{"formula": "NdRu2B2", "sg": "Fddd, #70", "xc": "DFT (r2SCAN)", "volume of the unit cell (40 atoms) [Å³]": 592.0}
{"formula": "scandium(III) sulfide", "sg": "C2/m, #12", "xc": "PET-OMat-S (machine-learned potential)", "volume of the unit cell (Z = 4) [Å³]": 428.7}
{"formula": "Sc16Al47Si", "sg": "I4/mmm", "xc": "DFT (r2SCAN)", "volume of the unit cell (Z = 2) [Å³]": 2176, "volume per atom [Å³]": 17.00}
{"formula": "AgCuReCl6", "sg": "R-3, #148", "xc": "r2SCAN+rVV10", "volume of the unit cell (hexagonal axes, 54 atoms) [Å³]": 1184}
{"formula": "Lu16O23", "sg": "P1, #1", "xc": "DFT (r2SCAN)", "volume of the unit cell (Z = 1) [Å³]": 556.1}
{"formula": "CdHgS2", "sg": "P3m1", "xc": "DFT-LDA", "volume of the unit cell [Å³]": 97.79, "number of atoms in the cell": 4}
{"formula": "ordered Sn0.125Ge0.125Si0.75", "sg": "Cm, #8", "xc": "DFT-LDA", "volume of the unit cell (16 atoms) [Å³]": 340.3, "volume per atom [Å³]": 21.27}
{"formula": "alpha-quartz silica", "xc": "rigid-ion Morse (force field)", "volume of the unit cell [Å³]": 114.1, "number of atoms in the cell": 9}
{"formula": "Mg2ScCr3O8", "sg": "C2", "xc": "r2SCAN+U", "volume of the unit cell (Z = 4) [Å³]": 601.4, "volume per atom [Å³]": 10.74}
{"formula": "InBiSe2", "sg": "R-3m, #166", "xc": "DFT (PBEsol)", "volume of the unit cell (hexagonal axes, 12 atoms) [Å³]": 328.5, "volume per atom [Å³]": 27.38}
{"formula": "Li2CrO4", "sg": "R-3", "xc": "DFT (r2SCAN)", "volume of the unit cell (hexagonal axes, 126 atoms) [Å³]": 1569}
{"formula": "molybdenum", "sg": "Im-3m, #229", "xc": "r2SCAN+rVV10", "volume of the unit cell (2 atoms) [Å³]": 31.06}
{"formula": "FePd2Cu", "sg": "P4/mmm, #123", "xc": "PET-OMat-S (machine-learned potential)", "volume of the unit cell (4 atoms) [Å³]": 55.02}
{"formula": "Sc4PtPd2Zn", "sg": "R-3m, #166", "xc": "DFT (PBEsol)", "volume of the unit cell (hexagonal axes, Z = 3) [Å³]": 420.9}
{"formula": "InPbI2Br", "sg": "Cm", "xc": "r2SCAN+rVV10+SOC", "volume of the unit cell (20 atoms) [Å³]": 780.1}
{"formula": "GeSnSTe", "sg": "P4/mmm", "xc": "DFT (PBEsol)", "volume of the unit cell [Å³]": 101.3, "number of formula units Z": 1, "volume per atom [Å³]": 25.31}
{"formula": "TaAsO5", "sg": "P4/nmm, #129", "xc": "hybrid DFT (HSE06)", "volume of the unit cell (Z = 2) [Å³]": 179.1}
{"formula": "Ba3Lu2O6", "sg": "I4/mmm, #139", "xc": "PET-MAD-S 1.6 (machine-learned potential)", "volume of the unit cell [Å³]": 393.8, "number of formula units Z": 2, "volume per atom [Å³]": 17.90}
{"formula": "Li4ScTaO6", "sg": "Immm", "xc": "DFT (r2SCAN)", "volume of the unit cell (Z = 2) [Å³]": 242.2}
{"formula": "HfTiN2", "sg": "I41/amd", "xc": "DFT (PBE)", "volume of the unit cell [Å³]": 172.6, "number of atoms in the cell": 16}
{"formula": "orthorhombic palladium monosilicide", "xc": "PET-OMat-S (machine-learned potential)", "volume of the unit cell (8 atoms) [Å³]": 120.5}
{"formula": "Zr2GeSiO8", "sg": "I-4, #82", "xc": "DFT-LDA", "volume of the unit cell [Å³]": 237.6, "number of formula units Z": 2, "volume per atom [Å³]": 9.901}
{"formula": "Fe2RuCo3Ga6", "sg": "C2/m", "xc": "SOGGA11", "volume of the unit cell [Å³]": 308.0, "number of formula units Z": 2, "volume per atom [Å³]": 12.83}
{"formula": "zinc-blende cadmium telluride", "sg": "F-43m, #216", "xc": "DFT-LDA", "volume of the unit cell (Z = 4) [Å³]": 263.2}